Simulation summary

Q: What does r²SCAN give for barium zinc tin silicide (Ba2Zn4SnSi3) (space group P4mm)?
A: The net moment is 0.00 μB/atom.

Q: What does r²SCAN give for intermetallic Ti4Nb3In (space group P4/mmm)?
A: The interband ε2 (3 eV) is 17 and the interband ε2 (5 eV) is 9.7.

Q: What does HSE give for BiMo2O10 (space group P21/m)?
A: The sizes of the largest moments within atomic spheres (O) is 0.31 μB.

Q: What does r2SCAN+rVV10 give for radium hafnium selenide (RaHfSe3) (space group P63/mmc)?
A: The energy of formation is -1.89 eV/atom.

Task: estimate the r2SCAN+rVV10 result for a-Si–N–H (49 at.% Si, 11 at.% N and 40 at.% H, ρ = 1.806 g/cm³) (remark: a learned potential made the glass; this method failed its lab check; its conductivities tend to be low).
Answer: Allen-Feldman thermal conductivity (100 K) 0.259 W/(m K), Allen-Feldman thermal conductivity (150 K) 0.330 W/(m K), Allen-Feldman thermal conductivity (200 K) 0.375 W/(m K), Allen-Feldman thermal conductivity (250 K) 0.405 W/(m K), Allen-Feldman thermal conductivity (400 K) 0.452 W/(m K) and Allen-Feldman thermal conductivity (500 K) 0.467 W/(m K)

Task: estimate the r2SCAN+rVV10 result for P6/mmm TiB2(0001)/P63mc GaN(10-10) (remark: this method failed a lab check: work of separation).
Answer: work of separation 3.43 J/m²

Task: estimate the r²SCAN result for TiSnO4 (space group Cm).
Answer: isochoric specific heat at 298 K 0.480 J/(g K)

Task: estimate the r2SCAN+rVV10 result for C11H15N5O3 (space group P-1).
Answer: electrons per atom (filled shells, C 2p) 2.5, band centre from the valence band top (filled shells, C 2p) -5.80 eV, electrons per atom (filled shells, H 1s) 0.6, band centre from the valence band top (filled shells, H 1s) -6.47 eV, electrons per atom (filled shells, O 2p) 4.7 and band centre from the valence band top (filled shells, O 2p) -3.59 eV

Task: estimate the r²SCAN result for intermetallic Sc2PdZn (space group P4/mmm).
Answer: states at the Fermi level 0.62 per eV per atom

Q: What does r²SCAN give for intermetallic TiNb2Ir9 (space group P4/mmm)?
A: The states at Fermi level with spin-orbit coupling is 0.43 per eV per atom and the cohesive energy with spin-orbit coupling is 6.95 eV/atom.

Q: What does HSE give for lithium cadmium antimonide (LiCdSb) (space group P63mc)?
A: The calculated least direct gap is 0.66 eV.

Task: estimate the r2SCAN+rVV10 result for Rb3GdBr2Cl4 (space group C2).
Answer: band centre from the valence band top (filled shells, Br 4p) -0.57 eV, electrons per atom (filled shells, Cl 3p) 5.6 and band centre from the valence band top (filled shells, Cl 3p) -1.25 eV

Task: estimate the r²SCAN result for Sr3DyRhO6 (space group R-3c).
Answer: bulk over shear modulus 1.81, longitudinal sound speed 5.58 km/s, transverse sound speed 3.15 km/s, mean sound speed 3.50 km/s, Debye temperature 430 K and minimum lattice thermal conductivity 1.1 W/(m K)

Task: estimate the r2SCANh result for magnesium scandium aluminum telluride (MgScAlTe4) (space group I-4) ([110] axis strained uniaxially by +0.5%).
Answer: calculated smallest direct gap 2.583 eV

Task: estimate the r²SCAN result for intermetallic LaIr (space group Cmcm).
Answer: bulk modulus 93 GPa

Q: What does r2SCAN+rVV10 give for ZnHgTeS (space group R3m)?
A: The bulk modulus is 56 GPa.

Q: What does DFT-LDA give for LiNaH2S2 (space group C2)?
A: The energy of formation is -0.88 eV/atom.

Q: What does r²SCAN give for Mg2Rh3Ga (space group Cmmm)?
A: The elastic constant (C11) is 262 GPa, the elastic constant (C12) is 82.5 GPa, the elastic constant (C13) is 101 GPa, the elastic constant (C22) is 266 GPa, the elastic constant (C23) is 110 GPa and the elastic constant (C33) is 253 GPa.

Q: What does GGA-PBEsol give for Mg2Cs2PAs (space group P4mm) (remark: doubtful)?
A: The static permittivity is 12.1.

Q: What does r²SCAN give for scandium zirconium nitride (Sc2ZrN3) (space group Immm)?
A: The nearest neighbours (Sc–N) is 2.26 Å and the nearest neighbours (Zr–N) is 2.26 Å.

Task: estimate the r²SCAN result for Fe6CoPt12 (space group R-3).
Answer: plasma frequency 3.93 eV, rms Fermi velocity 3.47 ×10⁵ m/s, resistivity times mean free path 15.4 ×10⁻¹⁶ Ω m², lowest plasma frequency 3.84 eV, highest plasma frequency 3.97 eV and resistivity times mean free path along best axis 15.4 ×10⁻¹⁶ Ω m²

Q: What does r2SCAN+rVV10 give for BiAlS2 (space group P3m1)?
A: The exfoliation energy is 66.1 meV/Å², the exfoliation energy is 175 meV/atom, the exfoliation energy from a better stacking is 73.0 meV/Å², the layer states at Fermi level is 0.12 per eV per atom and the layer step in vacuum level is 3.62 eV.

Q: What does r²SCAN give for sodium silver phosphide (Na3Ag3P2) (space group R-3m)?
A: The energy above hull is 31 meV/atom, the cohesive energy is 2.64 eV/atom and the density is 4.25 g/cm³.

Task: estimate the r²SCAN result for ytterbium indium carbide (Yb3InC) (space group Pm-3m).
Answer: volume 23.3 Å³/atom

Task: estimate the r²SCAN result for zinc gallium chromium sulfide (Zn3GaCr8S16) (space group R3m).
Answer: electrons per atom (filled shells, Zn 3d) 10, band centre from the Fermi level (filled shells, Zn 3d) -8.21 eV, electrons per atom (filled shells, Ga 4s) 1.0, band centre from the Fermi level (filled shells, Ga 4s) -9.26 eV, electrons per atom (filled shells, Ga 4p) 1.6 and electrons per atom (filled shells, Cr 3d) 4.7

Q: What does GGA-PBEsol give for a (110) thin film of intermetallic WRu3Al2 (film thickness ~8 Å, {110}-oriented with respect to the parent cubic axes)?
A: The work function is 4.91 eV.

Task: estimate the r²SCAN result for strontium lanthanum palladium arsenide (SrLaPd2As2) (space group P-3m1).
Answer: colour CIELAB (L*) 68, colour CIELAB (a*) -3, colour CIELAB (b*) 5 and colour CIELAB (C*) 6

Q: What does r²SCAN give for intermetallic PdPt2Au9 (space group P4/mmm)?
A: The energy of formation is -0.01 eV/atom.

Task: estimate the r2SCAN+SOC result for francium tin bromide (FrSnBr3) (space group Pm-3m).
Answer: valence spin splitting 0.00 meV, valence spin splitting coefficient α 0.00 eV Å, conduction spin splitting 0.00 meV and conduction spin splitting coefficient α 0.00 eV Å

Task: estimate the GGA-PBEsol result for intermetallic NiPt (space group R-3m).
Answer: electron phonon coupling lambda (carriers by spin, minority) 0.45 and transport electron phonon coupling (carriers by spin, minority) 0.49

Q: What does rVV10 give for a neutral Hf-site vacancy (V_Hf) in intermetallic HfFePtAl (space group F-43m) (32-atom cell, chemical potentials of the pure elements)?
A: The defect formation energy is 2.84 eV.

Task: estimate the r²SCAN result for a statistically disordered mixed crystal of (Ag0.75Cu0.25)2CdGeS4 (space group Pmn21).
Answer: mixing energy 6.9 meV/atom, interaction parameter 0.148 eV per shared site, density 4.76 g/cm³ and volume above Vegard's law -0.2 %